Task: estimate the r2SCAN result for potassium triniobate (space group Cmcm, #63) (at 600 kelvin).
Answer: frequency ω at which the normalized cumulative κL of 100 nm grains reaches 50% 91 cm-1 and frequency ω at which the normalized cumulative κL of 100 nm grains reaches 90% 620 cm-1

Q: What does r2SCAN+rVV10 give for InTeI (space group P21/c, #14) (at 300 kelvin)?
A: The frequency ω at which the normalized cumulative κL of 100 nm grains reaches 50% is 25 cm-1 and the frequency ω at which the normalized cumulative κL of 100 nm grains reaches 90% is 64 cm-1.

Task: estimate the r2SCAN result for Sr2ZnGe2O7 (space group P-421m, #113) (at 300 kelvin).
Answer: frequency ω at which the normalized cumulative κL of 100 nm grains reaches 50% 61 cm-1 and frequency ω at which the normalized cumulative κL of 100 nm grains reaches 90% 385 cm-1

Q: What does r2SCAN give for Sc4N2Se3 (space group C2/m) (at 600 K)?
A: The frequency ω at which the normalized cumulative κL of 100 nm grains reaches 50% is 110 cm-1 and the frequency ω at which the normalized cumulative κL of 100 nm grains reaches 90% is 378 cm-1.

Q: What does r2SCAN give for T2-MgAl2C2 (at 600 kelvin)?
A: The frequency ω at which the normalized cumulative κL of 100 nm grains reaches 50% is 191 cm-1 and the frequency ω at which the normalized cumulative κL of 100 nm grains reaches 90% is 458 cm-1.

Q: What does r2SCAN give for ZnBeGe2N4 (space group I-4, #82) (at 600 kelvin)?
A: The frequency ω at which the normalized cumulative κL of 100 nm grains reaches 50% is 124 cm-1 and the frequency ω at which the normalized cumulative κL of 100 nm grains reaches 90% is 221 cm-1.

Q: What does r2SCAN give for strontium thiogallate (space group Fddd, #70) (at 600 kelvin)?
A: The frequency ω at which the normalized cumulative κL of 100 nm grains reaches 50% is 43 cm-1 and the frequency ω at which the normalized cumulative κL of 100 nm grains reaches 90% is 96 cm-1.

Q: What does r2SCAN give for Ba3ZnSb2O9 (space group P-3m1, #164) (at 600 kelvin)?
A: The frequency ω at which the normalized cumulative κL of 100 nm grains reaches 50% is 74 cm-1 and the frequency ω at which the normalized cumulative κL of 100 nm grains reaches 90% is 279 cm-1.